We ran PET-MAD-S 1.6 (machine-learned potential) on Cd2WGeO6 in R3 and found that its unit cell volume (hexagonal axes) is 383.5 Å³ and its number of formula units Z is 3.

When Tl6ThI10 in C2/m is calculated with DFT-r2SCAN, the unit cell volume (34 atoms) is 1678 Å³.

We ran SCAN on RuCuAl6 in Fm-3m and found that its unit-cell volume is 454.9 Å³, its number of atoms in the cell is 32 and its volume per atom is 14.22 Å³.

We ran MACE-MPA-0+D3(BJ) (machine-learned potential) on HfTi2O6 in I4/mmm and found that its unit cell volume (18 atoms) is 175.0 Å³.

We ran GFN1-xTB (tight binding) on 3R-MoSSe in R3m (remark: doubtful: it relaxed to a cell whose proportions differ from the given one's by over 8%) and found that its unit-cell volume (hexagonal axes, 9 atoms) is 169.2 Å³.

When fergusonite lutetium niobate is calculated with PET-OMat-S (machine-learned potential), the cell volume V (Z = 4) is 290.7 Å³ and the volume per atom is 12.11 Å³.

We ran DFT-PBEsol on TaNb3 in Fm-3m and found that its cell volume V is 280.5 Å³ and its number of formula units Z is 4.

When Mg2Mn2S3Se in Cm is calculated with DFT-r2SCAN, the unit cell volume is 366.7 Å³, the number of atoms in the cell is 16 and the volume per atom is 22.92 Å³.

When PdSnIrSbS2 in Pca21 is calculated with r2SCAN+rVV10, the volume of the unit cell (24 atoms) is 453.4 Å³.

We ran DFT-r2SCAN on Ca3CuAl3 in C2/m and found that its unit cell volume (28 atoms) is 690.5 Å³ and its volume per atom is 24.66 Å³.

We ran HSE06+D3 on C10H9BrN2O in P-1 and found that its volume of the conventional unit cell (Z = 2) is 476.4 Å³.

When BaPbTi2O6 in Imm2 is calculated with r2SCAN+rVV10, the conventional cell volume is 252.5 Å³ and the number of atoms in the cell is 20.